1. sodium cerium titanium oxide NaCeTiO4 (P4/nmm, #129): r²SCAN+U net magnetization 0.14 μB per atom
2. copper tin fluoride CuSnF6 (P-1, #2), under uniaxial strain of -4.5% in the [010] direction: r²SCAN+rVV10 net magnetization 0.12 μB per atom
3. NaTiHfTe4 (Cm), on the lattice of NaCrHfTe4: DFT-r2SCAN net magnetization 0.14 μB per atom
4. intermetallic Co2NiCu (P3m1, #156), (11-20)-oriented surface, 3.7 Å thick film: DFT-PBEsol net magnetization 1.11 μB per atom
5. Cs2CrPu2S6 (C2/m): r²SCAN+rVV10 net magnetization 1.09 μB per atom
6. intermetallic Ra2Al (C2/m, #12): optB86b-vdW net magnetization 0.00 μB per atom
7. A15 niobium-germanium (Pm-3n, #223): DFT-PBE net magnetization 0.00 μB per atom
8. MoPO5 (C2/c, #15), P = 8 GPa: SCAN0 net magnetization 0.14 μB per atom
9. Co7(HPO4)4(PO4)2 (P-1, #2): r²SCAN+U net magnetization 0.00 μB per atom
10. zinc vanadium oxide ZnV3O8 (P1, #1): DFT-r2SCAN net magnetization 0.08 μB per atom
11. full-Heusler Ru2VGe: RPBE net magnetization 0.25 μB per atom
12. lithium chromium tin fluoride LiCrSnF6 (P312, #149): r²SCAN+U net magnetization 0.33 μB per atom
13. A-site-ordered perovskite SmCu3Fe4O12: r²SCAN+U (remark: 4f moments left out) net magnetization 0.00 μB per atom
14. CsNi12CuZn9As2 (P4/mmm, #123): DFT-r2SCAN (remark: the magnetic order is undecided) net magnetization 0.02 μB per atom
15. iron cobalt silicide FeCo4Si2 (R-3m, #166): DFT-PBEsol net magnetization 0.62 μB per atom
16. sodium manganese bismuth oxide Na3Mn2BiO6 (C2, #5), +0.75% biaxial strain parallel to (001): DFT-PBEsol net magnetization 0.00 μB per atom
17. silica (P6222, #180): DFT-HSE06 net magnetization 0.00 μB per atom
18. matlockite-type strontium fluorochloride (P4/nmm, #129): r²SCAN+rVV10 net magnetization 0.00 μB per atom
19. La2NiO3F2 (Cccm, #66): r²SCAN+U net magnetization 0.00 μB per atom
20. manganese ruthenium zinc carbide Mn2RuZnC (P4/mmm, #123): vdW-DF2 (remark: not the ground state) net magnetization 1.18 μB per atom
21. intermetallic FeCo5 (C2/m, #12): DFT-r2SCAN net magnetization 1.98 μB per atom
22. intermetallic MgNbCo2 (Fm-3m, #225): DFT-r2SCAN net magnetization 0.00 μB per atom
23. Cd2PbAs2 (P-3m1): r²SCAN+rVV10 net magnetization 0.00 μB per atom
24. CuAlTeO6 (P42nm, #102): DFT-r2SCAN net magnetization 0.00 μB per atom